Calculated properties

Mo2Eu2O7 (space group R-3m) was studied in r2SCAN+U, where its net moment equals 16.00 μB/formula unit. Nb4Fe5Zn (space group P4/mmm) was studied in r2SCAN meta-GGA, where its net moment equals 0.00 μB/formula unit. Within r2SCAN+rVV10, NaInTe2 (space group I-42d) is found to have a net moment of 0.00 μB/formula unit. CuTi3 (space group Pm-3m) was studied in DFT (PBE), where its net moment equals 0.00 μB/formula unit. Within r2SCAN+U, V3InO9 (space group C2/c) is found to have a net moment of 0.00 μB/formula unit. GaBe2CuS4 (space group I-4) was studied in HSE06 hybrid DFT, where its net moment equals 0.00 μB/formula unit. Within r2SCAN+U, tavorite-type lithium vanadium fluorophosphate is found to have a net moment of 0.00 μB/formula unit. VY2O5 (space group Pnma) was studied in HSE06 hybrid DFT, where its net moment equals 0.00 μB/formula unit. Ga2KF7 (space group I4/mmm) was studied in r2SCAN meta-GGA, where its net moment equals 0.00 μB/formula unit. Within r2SCAN meta-GGA, CrTi3ZrN5 (space group I4mm) (remark: another spin order may be lower) is found to have a net moment of 2.46 μB/formula unit. Fe3Ge2 (space group R-3m) was studied in r2SCAN meta-GGA (remark: other calculations of this phase find no net moment), where its net moment equals 6.68 μB/formula unit. cobalt hexafluorozirconate (CoZrF6) (space group I4/m) was studied in TASK (remark: another spin order may be lower), where its net moment equals 3.00 μB/formula unit.